| Formula | Symmetry | Case | Functional | Remark | Formation energy E_f [eV] |
|---|---|---|---|---|---|
| Y6GaTe5 | C2/m, no. 12 | neutral yttrium vacancy (site 2 of 2), 36-atom supercell, referenced to the pure elements | DFT-LDA | doubtful: it includes the strain energy of another functional's geometry | 2.0 |
| Zr6FeAl2 | P-62m | neutral Al vacancy, 27-atom cell, from the pure elements | revTPSS | doubtful: it includes the strain energy of another functional's geometry | 2.9 |
| ScZr6N8 | Fm-3m, no. 225 | neutral nitrogen self-interstitial, 30-atom supercell, referenced to the pure elements | r2SCAN+D3(BJ)-ATM | - | 3.2 |
| Pd5SnP | P4/mmm, no. 123 | neutral tin vacancy, Sn-rich regime | r²SCAN | - | 1.9 |
| BaBi3 | Pm-3m, no. 221 | neutral barium vacancy, Ba-rich regime | r2SCAN+rVV10 | - | 3.1 |
| GaGe2Sb | I-42d, no. 122 | neutral antimony-on-gallium antisite defect, 32-atom supercell, referenced to the pure elements | GGA-PBEsol | doubtful | 1.3 |